Calculated properties

Task: estimate the r2SCAN result for WTa5Ti2 (P-4m2).
Answer: unit cell volume (8 atoms) 141.3 Å³ and volume per atom 17.66 Å³

Q: What does PBEsol give for AgNiPdSn (P3m1)?
A: The unit cell volume (Z = 1) is 65.57 Å³.

Q: What does MACE-MPA-0 (machine-learned potential) give for InGaO3 (R3c)?
A: The unit cell volume (hexagonal axes, 30 atoms) is 342.9 Å³.

Q: What does HSE06+D3 give for Sb3O2F5 (P2/c)?
A: The unit cell volume (40 atoms) is 662.4 Å³.

Task: estimate the PET-OMAD-S (machine-learned potential) result for TiGeSi (Fdd2).
Answer: unit cell volume 350.9 Å³ and number of atoms in the cell 24

Task: estimate the PBE result for TbVGe (Pnma).
Answer: unit cell volume (Z = 4) 240.1 Å³

Task: estimate the r2SCAN result for InGeO2 (R3m).
Answer: unit cell volume (hexagonal axes) 185.5 Å³, number of formula units Z 3 and volume per atom 15.46 Å³

Q: What does PBE give for TbNi2Sn2 (P21/m)?
A: The unit cell volume (10 atoms) is 196.0 Å³ and the volume per atom is 19.60 Å³.

Task: estimate the r2SCAN result for Ba2Pt4CuSn3 (P-4m2).
Answer: unit cell volume (Z = 1) 233.1 Å³

Task: estimate the rev-vdW-DF2 result for TlOH·H2O (Pc).
Answer: unit cell volume 141.0 Å³ and number of formula units Z 2

Task: estimate the r2SCAN+rVV10 result for Cs3PrAc2Te6 (C2/m).
Answer: unit cell volume (24 atoms) 1063 Å³ and volume per atom 44.29 Å³

Task: estimate the MACE-MPA-0 (machine-learned potential) result for rhombohedral LaAlO3 (R-3c).
Answer: unit cell volume (hexagonal axes, Z = 6) 335.2 Å³

Task: estimate the r2SCAN result for CaB2O2(OH)4 (C2/c).
Answer: unit cell volume (Z = 4) 421.7 Å³ and volume per atom 8.110 Å³

Q: What does r2SCAN give for Zr2CS MAX phase (P63/mmc)?
A: The unit cell volume is 124.2 Å³, the number of formula units Z is 2 and the volume per atom is 15.52 Å³.

Q: What does PBE give for Pb2TeS (P4/mmm)?
A: The unit cell volume is 126.2 Å³ and the number of formula units Z is 1.

Task: estimate the LDA result for Ga2AlSbAs2 (Cm).
Answer: unit cell volume (12 atoms) 288.6 Å³

Q: What does PET-OMat-S (machine-learned potential) give for Ag8SeS3 (Pm-3m)?
A: The unit cell volume is 249.2 Å³ and the number of atoms in the cell is 12.

Q: What does PET-MAD-S 1.6 (machine-learned potential) give for PtSnO2 (R-3m)?
A: The unit cell volume (hexagonal axes) is 173.1 Å³ and the number of atoms in the cell is 12.

Q: What does Stillinger-Weber (force field) give for Cd3Zn2S5 (Cm)?
A: The unit cell volume is 453.8 Å³ and the number of formula units Z is 2.

Q: What does r2SCAN give for HfTiInAl (P4mm)?
A: The unit cell volume is 74.98 Å³, the number of atoms in the cell is 4 and the volume per atom is 18.75 Å³.

Task: estimate the PBEsol result for Cu2InAl3 (Fmm2).
Answer: unit cell volume (24 atoms) 376.9 Å³

Q: What does MACE-MPA-0 (machine-learned potential) give for Mg2AsCl (R3m) (remark: doubtful: it relaxed to a cell whose proportions differ from the given one's by over 8%)?
A: The unit cell volume (hexagonal axes, 12 atoms) is 331.0 Å³.

Task: estimate the r2SCAN result for CaZn2N2 (P-3m1).
Answer: unit cell volume (5 atoms) 61.25 Å³

Q: What does PBE give for Mg3Cd (P63/mmc)?
A: The unit cell volume is 174.4 Å³ and the number of atoms in the cell is 8.